DFT-r2SCAN run on Ac4SbS3 [C2/m] finished: volume of the conventional unit cell = 496.3 Å³, number of atoms in the cell = 16, volume per atom = 31.02 Å³
MACE-MPA-0 (machine-learned potential) run on CoMn [Pm3̄m, #221] finished: unit cell volume = 23.76 Å³, number of formula units Z = 1, volume per atom = 11.88 Å³
DFT-PBEsol run on OsCdSr₂O₆ [Fm3̄m, #225] finished: volume of the unit cell = 550.1 Å³, number of atoms in the cell = 40
r2SCAN+rVV10 run on V₂TiO₄ [Cmmm, #65] finished: unit cell volume = 147.1 Å³, number of atoms in the cell = 14
r2SCAN+rVV10 run on 1T-VS₂ finished: unit cell volume (Z = 1) = 52.77 Å³
r2SCAN+rVV10 run on VHg₂CsBr₈ [P1̄, #2] finished: unit cell volume = 393.6 Å³, number of atoms in the cell = 12
DFT-PBEsol run on TaAsTe [P4/nmm, #129] finished: volume of the conventional unit cell = 129.6 Å³, number of formula units Z = 2
DFT-PBEsol run on CrScGe₂ [Cmcm, #63] finished: unit-cell volume = 280.0 Å³, number of formula units Z = 4, volume per atom = 17.50 Å³
DFT-PBEsol run on Sn₄Pt₃ [C2/m, #12] finished: cell volume = 287.2 Å³, number of formula units Z = 2
DFT-PBE run on L12 Au₃Pd finished: unit cell volume (Z = 1) = 68.89 Å³
DFT-r2SCAN run on InAl4Sb5 [Cm] finished: unit-cell volume = 610.0 Å³, number of formula units Z = 2, volume per atom = 30.50 Å³
DFT-r2SCAN run on AlIn₃Na₄S₈ [R3̄m, #166] finished: unit-cell volume (hexagonal axes, 48 atoms) = 972.5 Å³
vdW-DF-cx run on Na₂TeCl₄Br₂ [I4/mmm, #139] finished: volume of the conventional unit cell (Z = 2) = 527.9 Å³, volume per atom = 29.33 Å³
DFT-r2SCAN run on Zn₂La₃ [I4/mmm, #139] finished: unit cell volume = 286.8 Å³, number of atoms in the cell = 10, volume per atom = 28.68 Å³
DFT-r2SCAN run on PbSr₃Se₄ [P4/mmm, #123] finished: cell volume V = 244.4 Å³, number of formula units Z = 1
PET-OMat-S (machine-learned potential) run on Ca₅SrSe₆ [C2/m, #12] finished: unit cell volume (24 atoms) = 656.2 Å³
DFT-HSE06 run on AlOsO₄ [P2₁/c, #14] (remark: doubtful) finished: unit cell volume (12 atoms) = 117.5 Å³
DFT-r2SCAN run on NaMg3Al8 [P3m1] finished: cell volume V (Z = 1) = 226.2 Å³
DFT-r2SCAN run on Zn₄Se₃Te [P3m1, #156] finished: cell volume (8 atoms) = 193.4 Å³
HSE03 run on Ni₂La₃N₃P₂ [I4/mmm, #139] finished: unit cell volume = 306.7 Å³, number of atoms in the cell = 20, volume per atom = 15.33 Å³
r2SCAN+rVV10 run on SnAlMo₃Nb₃ [Pmm2, #25] finished: cell volume V (Z = 1) = 134.1 Å³
DFT-PBEsol run on ZnSe finished: unit-cell volume (8 atoms) = 183.7 Å³
DFT-PBEsol run on ZnCoTe₂ [P4̄m2, #115] finished: cell volume = 101.9 Å³, number of formula units Z = 1
DFT-r2SCAN run on face-centered cubic Tc finished: unit cell volume (4 atoms) = 56.95 Å³
DFT-r2SCAN run on ScCdCuS₃ [R3m, #160] finished: unit-cell volume (hexagonal axes) = 366.5 Å³, number of formula units Z = 3, volume per atom = 20.36 Å³
r2SCAN+rVV10 run on C₁₅H₁₂Au₂Cl₆N₄ [P1̄, #2] finished: cell volume (78 atoms) = 1016 Å³
r2SCAN+rVV10 run on NbFeSr₂O₆ [P4/mmm, #123] finished: cell volume (10 atoms) = 125.6 Å³
DFT-PBEsol run on W₅Nb₂Ta₃ [P2/m, #10] finished: volume of the conventional unit cell = 164.7 Å³, number of formula units Z = 1
DFT-r2SCAN run on AlTa₇ [Im3̄m, #229] finished: unit-cell volume = 282.4 Å³, number of atoms in the cell = 16
DFT-r2SCAN run on kagome FeSn [P6/mmm] finished: unit-cell volume (6 atoms) = 110.2 Å³, volume per atom = 18.37 Å³
DFT-r2SCAN run on GaAlPt₄Lu₄ [C2/m, #12] finished: cell volume V = 394.0 Å³, number of atoms in the cell = 20, volume per atom = 19.70 Å³
DFT-r2SCAN run on CuPd₆Ba₂P [R3̄m, #166] finished: unit cell volume (hexagonal axes) = 617.8 Å³, number of atoms in the cell = 30, volume per atom = 20.59 Å³